Calculated properties

Compound & Symmetry & Case & Theory & Surface ionisation energy [eV] \\
\hline
Sr2GdRuO6 & P21/c & (001) surface, ending in 2 O over GdRu, from the bulk band edges & hybrid DFT (HSE06) & 5.67 \\
(111) half-Heusler VRuSb surface & - & terminated by V over Ru, from the bulk band edges & hybrid DFT (HSE06) & 4.53 \\
(111) CaScS₂F surface & No. 129 & terminated by Ca over S, from the bulk band edges & DFT (r2SCAN) & 5.33 \\
CaMn(CO3)2 & R-3 & (01-12) surface, ending in half a plane of O over half a plane of C2O2, half a plane of O and CaMn, from the bulk band edges & hybrid DFT (HSE06) & 7.40 \\
lithium nitrate (LiNO₃) & No. 167 & (101̄1)-oriented surface, terminated by half a plane of LiO₂ over NO, from the bulk band edges & hybrid DFT (HSE06) & 8.44 \\
(001) post-perovskite magnesium metagermanate surface & - & terminated by half a plane of MgO over O, from the bulk band edges & DFT (r2SCAN) & 9.76 \\
(001) layered perovskite BaLa₂In₂O₇ surface & - & terminated by O over 2 In, from the bulk band edges & DFT (r2SCAN) & 5.26 \\
(111) disodium sulfate-V surface & - & terminated by Na over O, from the bulk band edges & DFT (r2SCAN) & 5.45 \\
(100) normal spinel magnesium thioindate surface & - & terminated by half a plane of Mg over In₂S₄, from the bulk band edges & DFT (r2SCAN) & 6.61 \\
(0001) BaNb₂WO₆ surface & No. 189 & - & DFT (r2SCAN) & 1.84 \\
(0001) ilmenite-type zinc metatitanate surface & No. 148 & terminated by Zn over 3 O, from the bulk band edges & DFT (r2SCAN) & 6.55 \\
(112̄0) CsAgTeCl₆ surface & No. 149 & 10.4 Å slab & hybrid DFT (HSE06) & 7.11 \\